DFT results

crystal  symmetry  case  theory  remark  energy of substitution [eV]
Rh₂Si  Pnma  Al_Si, 1 of 8 replaced  r²SCAN  -  0.2
CrB-type SiZr  -  Pt_Si, 1 of 12 replaced  r²SCAN  -  -0.2
CrMo₂N₂Ta  P4mm  Pb_Ta, 1 of 4 replaced  PBEsol  -  6.9
Al₃N₆Sc₂Y  P3̄m1  P_N (next to 6 Al), 1 of 24 replaced  TM  doubtful: it includes the strain energy of another functional's geometry  3.4
Hf₂O₆PbSr  Amm2  Se_O (site 4 of 4), 1 of 18 replaced  PBEsol  -  4.4
benitoite-type BaO₉Si₄  -  Ir_Si (4-fold site), 1 of 8 replaced  r²SCAN  -  9.0
Ba₂HfLaO₆  C2/m  Zr_Hf, 1 of 4 replaced  r²SCAN+D3(BJ)-ATM+SOC  doubtful: it includes the strain energy of another functional's geometry  0.3
La₂Sn₅  P2/m  Hf_La (12-fold site), 1 of 8 replaced  vdW-DF2  doubtful: it includes the strain energy of another functional's geometry  2.5